Computed values

crystal  symmetry  system  experiment  method  result
Zn₄Cu₅Ta  P4/mmm  -  -  r²SCAN  energy above the convex hull 35 meV atom⁻¹; E_coh 3.40 eV/atom; D(E_F) 0.35 per eV per atom; band value of the electronic specific heat coefficient 8.3 mJ/(mol K²); density ρ 9.78 g cm⁻³; formation energy with SOC -0.069 eV/atom
Ni₃Rh₂  -  (001) slab, around 13 Å thick, {110} surface in the parent cubic setting  -  PBEsol+DMFT  coefficient of the T-linear term in the electronic heat capacity 40.420 mJ/(mol K²)
In₂Ti₂N  C2/m  -  -  PBEsol+DMFT  coefficient of the T-linear term in the electronic heat capacity 8.000 mJ/(mol K²)
SrCaLaSbO6  Pc  -  -  r²SCAN  molar heat capacity at constant volume at 50 K 36 J/(mol K); molar heat capacity at constant volume at 100 K 91 J/(mol K); molar heat capacity at constant volume at 200 K 165 J/(mol K); molar heat capacity at constant volume at 298 K 201 J/(mol K); molar heat capacity at constant volume at 600 K 235 J/(mol K); molar heat capacity at constant volume at 1000 K 244 J/(mol K)
InCo₄BaO₇  P1  -  -  r2SCAN+U  lattice vibrational entropy at 50 K 32 J/(mol K); lattice vibrational entropy at 100 K 99 J/(mol K); lattice vibrational entropy at 200 K 221 J/(mol K); lattice vibrational entropy at 298 K 317 J/(mol K); lattice vibrational entropy at 600 K 519 J/(mol K); lattice vibrational entropy at 1000 K 679 J/(mol K)
Zn₂RaLi₂Ge₂  R-3m  -  -  r²SCAN  energy above the convex hull 0.0 meV atom⁻¹; E_coh 2.63 eV/atom; D(E_F) 0.23 per eV per atom; band value of the electronic specific heat coefficient 3.85 mJ/(mol K²); density ρ 5.74 g cm⁻³; formation energy with SOC -0.439 eV/atom
Pd₉Sb₂Te  P4/mmm  -  -  r²SCAN  energy above the convex hull 90 meV atom⁻¹; E_coh 3.98 eV/atom; D(E_F) 0.71 per eV per atom; band value of the electronic specific heat coefficient 19.9 mJ/(mol K²); density ρ 11.13 g cm⁻³; formation energy with SOC -0.280 eV/atom
V₅Se₄  I4/m  ε_[100] = +1.5%, uniaxial  -  PBEsol+DMFT  coefficient of the T-linear term in the electronic heat capacity 24.858 mJ/(mol K²)
orthorhombic dicobalt silicide (Co2Si)  -  -  -  r2SCAN+DMFT at 600 K with a fixed double counting  magnetic-ion contribution to the states at the poorer edge of the DMFT gap (0 if there is no gap or a wide band sets it) 0.00 %; electronic heat capacity coefficient by DMFT 10.5 mJ/(mol K²)
Co₅Si(110) surface  P4/mmm  7.3-Å-thick slab  -  PBEsol+DMFT  coefficient of the T-linear term in the electronic heat capacity 117.72 mJ/(mol K²)
Zn2Sn2Sb3P  C2  -  -  r2SCAN+rVV10  molar heat capacity at constant volume at 50 K 76.0 J/(mol K); molar heat capacity at constant volume at 100 K 136.0 J/(mol K); molar heat capacity at constant volume at 200 K 177.6 J/(mol K); molar heat capacity at constant volume at 298 K 188.8 J/(mol K); molar heat capacity at constant volume at 600 K 196.8 J/(mol K); molar heat capacity at constant volume at 1000 K 198.4 J/(mol K)
alpha-MoO3  Pnma  -  heat capacity 17.6 cal/(mol K) (298 K)  r2SCAN+rVV10  molar heat capacity at constant volume at 50 K 10.4 J/(mol K); molar heat capacity at constant volume at 100 K 30.4 J/(mol K); molar heat capacity at constant volume at 200 K 57.6 J/(mol K); molar heat capacity at constant volume at 298 K 71.6 J/(mol K); molar heat capacity at constant volume at 600 K 89.6 J/(mol K); molar heat capacity at constant volume at 1000 K 95.6 J/(mol K)